crystal & space group & method & maximum polar LO phonon wavenumber [cm⁻¹] \\
\hline
Cs1 H1 O4 Se1 & P2$_{1}$/c, No. 14 & DFT (r2SCAN) & 2923 \\
BaSiAs2 & I-42d & r2SCAN and r2SCAN+rVV10 & 408 \\
Al2 H3 O7 P1 & C2/m, No. 12 & DFT (r2SCAN) & 3730 \\
Co1 O6 Pd1 Y2 & P2$_{1}$/c, No. 14 & r2SCAN+U and HSE06 & 655 \\
Na4SnO3 & Cc & DFT (r2SCAN) & 610 \\
Ag2P2O7 & C2/m & r2SCAN and HSE06 & 1233 \\
YGaS3 & Ama2 & r2SCAN and r2SCAN+rVV10 & 428 \\
B4 O7 Sr1 & Pmn2$_{1}$, No. 31 & DFT (r2SCAN) & 1347 \\
BaAg2SiF8 & P2/m & DFT (r2SCAN) & 783 \\
Ba2 Cs1 Nb3 O10 & P4/mmm, No. 123 & DFT (r2SCAN) & 947 \\
Cu3 F4 H2 O2 & P2$_{1}$/c, No. 14 & r2SCAN and HSE06 & 3397 \\
Al1 In1 Se4 Zn1 & I-4, No. 82 & r2SCAN and r2SCAN+rVV10 & 384 \\
Ag1 F6 Mg1 & P-1, No. 2 & r2SCAN and HSE06 & 640 \\
Ba6 O18 Sc2 W3 & R-3m, No. 166 & DFT (r2SCAN) & 864 \\
Fe2 O3 Pr2 S2 & I4/mmm, No. 139 & r2SCAN and HSE06 & 567 \\
Bi2Cu2O2SeS & P4mm & DFT (r2SCAN) & 504 \\
Bi1 Se3 Y1 & P2$_{1}$/m, No. 11 & r2SCAN and r2SCAN+rVV10 & 237 \\
Bi1 Ni1 Tm1 & F-43m, No. 216 & DFT (r2SCAN) & 182 \\
C1 Cl1 La1 N2 & P2$_{1}$/m, No. 11 & DFT (r2SCAN) & 2178 \\
Mn4 Nb2 O9 & P-3c1, No. 165 & r2SCAN+U and HSE06 & 752 \\
Au1 La1 S2 Se1 Sr1 & Cmcm, No. 63 & r2SCAN and r2SCAN+rVV10 & 272 \\
Ba8 In8 O19 & Cm, No. 8 & DFT (r2SCAN) & 647 \\
H1 O5 S1 Sm1 & P2$_{1}$/c, No. 14 & DFT (r2SCAN) & 3683 \\
Cd2TeS & R3m & r2SCAN and r2SCAN+rVV10 & 288 \\